DFT results

r2SCAN gives tetragonal CrMn2Fe (P4/mmm, tetragonal) an unscreened free-carrier plasma energy ħω_p of 3.52 eV, a smallest principal Drude plasma energy ħω_p of 3.08 eV, a lowest bulk plasmon energy of 11.39 eV, a solar absorptance of an opaque sample of 47 %, a light transmittance τv of a 10 nm layer of 17 % and a bandwidth of hyperbolic dispersion of 0.00 eV. r2SCAN gives orthorhombic Ba3Ga3Ge2 (Cmcm, orthorhombic) an unscreened free-carrier plasma energy ħω_p of 2.12 eV, a smallest principal Drude plasma energy ħω_p of 1.07 eV, a lowest bulk plasmon energy of 10.98 eV, a solar absorptance of an opaque sample of 53 %, a light transmittance τv of a 10 nm layer of 29 % and a bandwidth of hyperbolic dispersion of 0.26 eV. r2SCAN predicts that tetragonal LaRh4Zn8 (I4/mmm, tetragonal) has an unscreened free-carrier plasma energy ħω_p of 4.42 eV, a smallest principal Drude plasma energy ħω_p of 2.96 eV, a lowest bulk plasmon energy of 13.22 eV, a −ε′/ε″ (633 nm) of 0.28, a solar absorptance of an opaque sample of 37 % and a light transmittance τv of a 10 nm layer of 31 %. r2SCAN+rVV10 gives trigonal Pt2IrTe6 (P-31m, trigonal) an unscreened free-carrier plasma energy ħω_p of 3.99 eV, a smallest principal Drude plasma energy ħω_p of 3.15 eV, a lowest bulk plasmon energy of 19.27 eV, a solar absorptance of an opaque sample of 44 %, a light transmittance τv of a 10 nm layer of 20 % and a bandwidth of hyperbolic dispersion of 0.00 eV.